Sb2Se2Te (R3m); r2SCAN+D4; volume of the unit cell (hexagonal axes, Z = 3) 435.8 Å³
InRhO3 (Pnma); HSE06; cell volume 217.6 Å³; number of atoms in the cell 20; volume per atom 10.88 Å³
RbGaHf2O6 (P4/mmm); r2SCAN; unit cell volume (Z = 1) 144.1 Å³; volume per atom 14.41 Å³
Y2RuF2 (I4/mmm); PET-MAD-S 1.6 (machine-learned potential); cell volume V 161.8 Å³; number of formula units Z 2
SrCu4Sn2 (I4/mcm); r2SCAN; volume of the conventional unit cell 518.0 Å³; number of formula units Z 4; volume per atom 18.50 Å³
BaH2SeI2 (Pnma); r2SCAN; volume of the conventional unit cell 723.4 Å³; number of formula units Z 4
marcasite-type ruthenium diarsenide; r2SCAN; unit cell volume 101.2 Å³; number of formula units Z 2; volume per atom 16.86 Å³
HfTe (I41md); optB88-vdW; cell volume 193.0 Å³; number of formula units Z 4; volume per atom 24.13 Å³
Hf4In3 (P6/mmm); PBE; unit cell volume (Z = 1) 153.4 Å³
ZrGeO4 (zirconium germanate) (Cmmm); SCAN; cell volume 133.8 Å³; number of formula units Z 2
La2Ni16Cu (R3m); r2SCAN; cell volume V (hexagonal axes) 729.6 Å³; number of atoms in the cell 57
Ta2Ni3Si (P63/mmc); r2SCAN; cell volume (Z = 2) 154.0 Å³
TlFe2Cl6 (C2); r2SCAN+U+rVV10; unit cell volume 1071 Å³; number of atoms in the cell 36; volume per atom 29.74 Å³
Ba-122 (Ba122); PET-OMat-S (machine-learned potential); unit cell volume 201.4 Å³; number of atoms in the cell 10
TaW2Se4Te2 (P3m1); rVV10; unit cell volume (9 atoms) 215.1 Å³
Hg4SeS (R-3m); PBEsol; volume of the conventional unit cell (hexagonal axes) 826.4 Å³; number of formula units Z 6; volume per atom 22.96 Å³
BaSrZrPbO6 (F-43m); PBEsol; conventional cell volume 594.9 Å³; number of formula units Z 4
rock-salt GeS (Fm-3m); PBEsol; volume of the unit cell 151.9 Å³; number of atoms in the cell 8
BaAg2SiS4 (I-42m); PBEsol; unit cell volume (16 atoms) 354.3 Å³
La3Ag4Zn2 (C2/m); r2SCAN; unit cell volume 431.3 Å³; number of atoms in the cell 18
Mg6Pd7Al16 (Fm-3m); r2SCAN; volume of the unit cell 1900 Å³; number of atoms in the cell 116; volume per atom 16.38 Å³
Cd2Pb2STe3 (P3m1); LDA; cell volume V 284.6 Å³; number of formula units Z 1
BiAsTe3 (R3m); r2SCAN+D4; unit-cell volume (hexagonal axes) 473.6 Å³; number of formula units Z 3; volume per atom 31.58 Å³
ZrIrH (Cmcm); r2SCAN; unit cell volume 157.4 Å³; number of atoms in the cell 12
CaO3 (Aea2); r2SCAN+U+rVV10; cell volume V (16 atoms) 189.8 Å³
C7H5AtO2 (P21); r2SCAN+D3(BJ); unit cell volume 360.9 Å³; number of formula units Z 2
C13H18ClNO2 (P-1); r2SCAN+rVV10; volume of the conventional unit cell 604.1 Å³; number of formula units Z 2
Ag2HgGe (F-43m); PBE+D3(BJ); volume of the unit cell (Z = 4) 301.9 Å³
CsIF6 (cesium hexafluoroiodate(V)) (R-3m); LDA; unit cell volume (hexagonal axes) 429.2 Å³; number of atoms in the cell 24; volume per atom 17.88 Å³
Mg2Zn3 (R-3m); PET-OMat-S (machine-learned potential); unit cell volume (hexagonal axes) 270.0 Å³; number of formula units Z 3
NdCu2Sn2 (P4/nmm); r2SCAN; unit cell volume 208.7 Å³; number of formula units Z 2
cubic LaAlO3 (Pm-3m); r2SCAN+D3(BJ); volume of the conventional unit cell (5 atoms) 53.84 Å³